* spinel CdIn2O4: vdW-DF3-opt2 formation energy per atom -1.60 eV atom⁻¹
* Ba2Y2Ge4O13 [C2/c]: r²SCAN hole mass along the b-axis 7.9 m_e, hole eff. mass (7° from a) 12 m_e
* ZrCo2As2 [#164]: revTPSS electronic density of states near the Fermi level (within about 0.2 eV) 0.883 states/eV per atom
* CaAlF5 [Immm]: HSE06 theoretical E_gap 9.46 eV
* CdSe [#160], with the lattice vectors of CdS: GGA-PBEsol (remark: without LO-TO splitting) highest Γ-point phonon frequency 234 cm^-1
* Pb2ZrO6 [#136]: HSE06 theoretical smallest direct gap 2.26 eV, theoretical band-gap energy (incl. SOC) 2.30 eV
* Mo4AgGeC2 [#187]: MS-B86bl V/N 13.6 A^3/atom
* ZnCN2(110) [I-42d] on a Ga2AsP(100) [P-4m2] [zincblende (110)] substrate: r2SCAN+rVV10 with HSE06 band edges valence band lineup (ZnCN2 measured from Ga2AsP) -1.82 eV, conduction band lineup (ZnCN2 measured from Ga2AsP) 1.34 eV
* Ca3TaNb3N8 [#166]: r²SCAN NN Ta–N separation 2.10 Å, NN Nb–N separation 2.14 Å, NN Ca–N separation 2.41 Å
* La2Fe2Al [#127]: r²SCAN magnetisation μ_0M 0.42 T, Fermi-level spin polarization -3 %
* β-Si3N4 [#176], defect pair of C at the Si position and Al at the Si position: HSE06 (remark: C_Si(-4) can rearrange into a lower defect; some electrons of C_Si(-4) may be the host's own; C_Si(-4) may not be converged) binding energy of the complex (positive means attraction) for E_F at the CBM -1.35 eV
* BaAg6Al4 [#187]: r²SCAN V/N 19.7 A^3/atom
* V3Cr3Sn2 [#155]: r2SCAN + spin-orbit coupling magnetic anisotropy constant K 0.44 MJ/m³, magnetocrystalline energy 0.060 meV per magnetic atom
* PSe [#60]: r2SCAN+D4 compression modulus 20 GPa
* Ba4SrTe5 [#166]: r2SCAN+rVV10 theoretical lowest direct bandgap including spin-orbit interaction 2.08 eV
* Sc3N2 [#164]: r²SCAN spectral extent of optical hyperbolicity 0.20 eV, interband ε_2 averaged over 800–2500 nm 17